First-principles data

CsGeAs3O6 (R3m, No. 160) by r²SCAN -> unit cell volume (hexagonal axes) 714.4 Å³, number of atoms in the cell 33
ordered Sn0.5Ge0.125Si0.375 (Cm, No. 8) by r²SCAN -> unit cell volume 441.5 Å³, number of atoms in the cell 16
Sn3Pb3Se2Te4 (C2/m, No. 12) by r²SCAN -> unit cell volume (24 atoms) 767.0 Å³
RuLaF7 (Pna2_1, No. 33) by r2SCAN+rVV10 -> unit cell volume 484.6 Å³, number of formula units Z 4
In4NAs3 (Amm2, No. 38) by HSE -> unit cell volume (Z = 2) 396.2 Å³, volume per atom 24.76 Å³
Zn3Ba3N4 (C2, No. 5) by r²SCAN -> unit cell volume 444.4 Å³, number of formula units Z 2
Ti4W2VNbC8 (C2/m, No. 12) by GGA-PBEsol -> unit cell volume 319.1 Å³, number of formula units Z 2
Sc3HfN4 (Pm-3m, No. 221) by r²SCAN -> unit cell volume (8 atoms) 90.90 Å³
Cu2CaO3 (Cmmm, No. 65) by HSE12 -> unit cell volume (Z = 2) 142.8 Å³
CsNI (C2/m, No. 12) by r2SCAN+rVV10 -> unit cell volume (12 atoms) 562.6 Å³
Be2Rb2Si6O15 (Cmc2_1, No. 36) by r²SCAN -> unit cell volume (100 atoms) 1351 Å³, volume per atom 13.51 Å³
Au3K2 (Immm, No. 71) by DFT-LDA -> unit cell volume 251.6 Å³, number of formula units Z 2, volume per atom 25.16 Å³
Ti4N2PAs (P-6m2, No. 187) by GGA-PBEsol -> unit cell volume (Z = 1) 97.33 Å³
HfBe6B6 (R-3m) by r²SCAN -> unit cell volume (hexagonal axes, 39 atoms) 364.3 Å³
IrCaKH6 (F-43m, No. 216) by r²SCAN -> unit cell volume (Z = 4) 425.2 Å³
VSbO5 (C2/c, No. 15) by HISS -> unit cell volume 398.0 Å³, number of atoms in the cell 28
Ti4C3Bi (R-3m, No. 166) by GGA-PBEsol -> unit cell volume (hexagonal axes) 306.0 Å³, number of formula units Z 3
CrSr3N3 (P6_3/m, No. 176) by GGA-PBE -> unit cell volume 277.8 Å³, number of atoms in the cell 14
Ba4C7 (I-42d, No. 122) by r2SCAN+rVV10 -> unit cell volume 927.1 Å³, number of atoms in the cell 44
Ta8NbWC10 (P2/m) by r²SCAN -> unit cell volume (20 atoms) 221.6 Å³, volume per atom 11.08 Å³
half-Heusler ScNiSb (F-43m) by PET-OMat-S+D3(BJ) (machine-learned potential) -> unit cell volume (12 atoms) 218.9 Å³, volume per atom 18.24 Å³
IrReB4 (P-6m2, No. 187) by r²SCAN -> unit cell volume (6 atoms) 55.08 Å³
SbH4Br (P4/nmm, No. 129) by DFT-LDA -> unit cell volume 162.9 Å³, number of formula units Z 2
MgTb2Ge3 (Pnma, No. 62) by r²SCAN -> unit cell volume 532.6 Å³, number of atoms in the cell 24